GGA-PBE run on hexagonal Al5Mo (#182) finished: unit cell volume (Z = 2) = 185.8 Å³
LDA run on monoclinic HgSr2O2Br2 (#12) finished: unit cell volume (14 atoms) = 308.7 Å³
PET-OMat-S (machine-learned potential) run on fcc calcium (#225) finished: conventional cell volume = 168.2 Å³, number of atoms in the cell = 4, volume per atom = 42.06 Å³
GGA-PBE run on orthorhombic PTaO4 (#63) finished: unit-cell volume = 271.4 Å³, number of atoms in the cell = 24
GGA-PBEsol run on monoclinic Zn2PbK2S4 (#12) finished: unit cell volume = 437.9 Å³, number of atoms in the cell = 18, volume per atom = 24.33 Å³
LDA run on cubic Al4MgY (#216) finished: unit cell volume (24 atoms) = 450.7 Å³, volume per atom = 18.78 Å³
r2SCAN+U run on BiCoRuO6 (P312) finished: volume of the unit cell (9 atoms) = 104.6 Å³, volume per atom = 11.62 Å³
LDA run on trigonal RuPbPAs (#156) finished: cell volume = 90.54 Å³, number of formula units Z = 1
optB88-vdW run on orthorhombic TiZr2HfN4 (#65) finished: cell volume = 183.0 Å³, number of formula units Z = 2, volume per atom = 11.44 Å³
AM05 run on tetragonal AlAg (#131) finished: unit cell volume = 128.5 Å³, number of formula units Z = 4
SCAN+rVV10 run on cubic Pb3CdS4 (#221) finished: unit cell volume (8 atoms) = 197.6 Å³
SevenNet-l3i5 (machine-learned potential) run on trigonal Cd4GeSiO8 (#156) finished: unit cell volume = 198.7 Å³, number of formula units Z = 1
MACE-MPA-0 (machine-learned potential) run on tetragonal Cu2AgPt (#99) finished: cell volume (4 atoms) = 57.68 Å³
MACE-MPA-0 (machine-learned potential) run on tetragonal In4Mn2Sc (#139) finished: conventional cell volume (Z = 2) = 287.0 Å³
vdW-DF2 run on HfPtZn (Cmcm) finished: unit-cell volume (Z = 4) = 221.8 Å³
Stillinger-Weber (force field) run on rhombohedral Zn3Cd4S5Te2 (#160) finished: unit-cell volume (hexagonal axes) = 1039 Å³, number of atoms in the cell = 42, volume per atom = 24.74 Å³
MACE-MPA-0 (machine-learned potential) run on Co4Pd4Ni (I4/mmm) finished: unit cell volume = 236.7 Å³, number of atoms in the cell = 18
GGA-PBEsol run on tetragonal PtRhTa6 (#123) finished: cell volume = 134.7 Å³, number of atoms in the cell = 8
GFN1-xTB (tight binding) run on Pb3SnTe4 (R-3m) finished: conventional cell volume (hexagonal axes) = 693.1 Å³, number of atoms in the cell = 24
optB86b-vdW run on 1T-platinum disulfide finished: cell volume = 54.78 Å³, number of formula units Z = 1, volume per atom = 18.26 Å³
rVV10 run on trigonal W3VS7Te (#156) finished: conventional cell volume (12 atoms) = 231.6 Å³
MACE-MPA-0 (machine-learned potential) run on monoclinic Si4Se5S (#12) (remark: doubtful: it relaxed to a cell whose proportions differ from the given one's by over 8%) finished: cell volume = 434.4 Å³, number of atoms in the cell = 20
GGA-PBEsol run on Pd3Sn (Pmmn) finished: cell volume = 125.4 Å³, number of formula units Z = 2
PET-OMat-S (machine-learned potential) run on Hf2V2TiN5 (Immm) finished: unit-cell volume (20 atoms) = 206.0 Å³